Within r2SCAN meta-GGA, Ir1 Nb3 O24 P6 (space group R3) is found to have an effective e_33 along the optimum direction of 0.23 C m⁻², an effective d_33 along the optimum direction of 1.8 pC/N, a max. piezo charge constant d (shear mode) of 3.5 pC/N, a hydrostatic charge coefficient d_h (absolute value) of 1.3 pC/N, a maximum longitudinal piezoelectric voltage coefficient of 18.7 mV m/N and a square of the maximum thickness-mode electromechanical coupling factor of 0.3 %.
Ga2 Ge1 N4 Zn1 (space group I-42m) was studied in r2SCAN meta-GGA, where its effective e_33 along the optimum direction equals 0.43 C m⁻², its effective d_33 along the optimum direction equals 1.4 pC/N, its max. piezo charge constant d (shear mode) equals 2.4 pC/N, its hydrostatic charge coefficient d_h (absolute value) equals 0.0 pC/N, its maximum longitudinal piezoelectric voltage coefficient equals 15.5 mV m/N and its square of the maximum thickness-mode electromechanical coupling factor equals 0.5 %.
Within r2SCAN meta-GGA, Ge1 Si1 (space group P-6m2) is found to have an effective e_33 along the optimum direction of 0.06 C m⁻², an effective d_33 along the optimum direction of 0.5 pC/N, a max. piezo charge constant d (shear mode) of 0.9 pC/N, a hydrostatic charge coefficient d_h (absolute value) of 0.0 pC/N, a maximum longitudinal piezoelectric voltage coefficient of 4.2 mV m/N and a square of the maximum thickness-mode electromechanical coupling factor of 0.0 %.
As1 O4 Tl3 (space group P63) was studied in r2SCAN meta-GGA, where its effective e_33 along the optimum direction equals 0.56 C m⁻², its effective d_33 along the optimum direction equals 20.2 pC/N, its max. piezo charge constant d (shear mode) equals 18.4 pC/N, its hydrostatic charge coefficient d_h (absolute value) equals 12.9 pC/N, its maximum longitudinal piezoelectric voltage coefficient equals 126 mV m/N and its square of the maximum thickness-mode electromechanical coupling factor equals 6.4 %.